Crystal; Method; E_ads(H) from r2SCAN [eV]
stumpflite (PtSb); DFT-r2SCAN; -0.09